Calculated properties

## bcc Rh
LDA results
cell volume V: 27.30 Å³
number of atoms in the cell: 2

## GdAl23TiGe5O48 (No. 1)
r²SCAN results
cell volume V (78 atoms): 781.6 Å³

## TiTa3O8 (No. 10)
PBEsol results
cell volume V (Z = 1): 136.7 Å³

## NiPtAu8 (P4/m)
r²SCAN results
cell volume V (10 atoms): 165.8 Å³

## C1b MnNiSb
r2SCANh results
cell volume V (12 atoms): 205.4 Å³

## Mn5AlSi4 (No. 123)
PET-OMat-S (machine-learned potential) results
remark: doubtful: it relaxed to a cell whose proportions differ from the given one's by over 8%
cell volume V: 114.5 Å³
number of formula units Z: 1

## LaCuRuGe2 (No. 22)
r2SCAN+rVV10 results
cell volume V: 366.8 Å³
number of formula units Z: 4
volume per atom: 18.34 Å³

## Cr3SnO6 (No. 148)
r2SCAN+U results
cell volume V (hexagonal axes): 728.4 Å³
number of formula units Z: 6

## Ti8Si2C3N (Cm)
LDA results
cell volume V: 335.1 Å³
number of formula units Z: 2

## Na5PH2 (No. 123)
PET-OMat-S+D3(BJ) (machine-learned potential) results
cell volume V: 165.0 Å³
number of formula units Z: 1

## β-PbO
rev-vdW-DF2 results
cell volume V (8 atoms): 157.2 Å³

## A15 V3Si (No. 223)
r2SCAN+rVV10 results
cell volume V (8 atoms): 101.7 Å³
volume per atom: 12.71 Å³

## ZrRhAs (No. 189)
PBEsol results
cell volume V (9 atoms): 145.9 Å³

## ScPd2 (No. 70)
r²SCAN results
cell volume V: 397.3 Å³
number of formula units Z: 8

## NiCu3Ag2 (No. 164)
EAM (force field) results
cell volume V: 83.59 Å³
number of atoms in the cell: 6

## CdZnSn2O6 (R3)
MACE-MPA-0+D3(BJ) (machine-learned potential) results
cell volume V (hexagonal axes): 371.1 Å³
number of formula units Z: 3
volume per atom: 12.37 Å³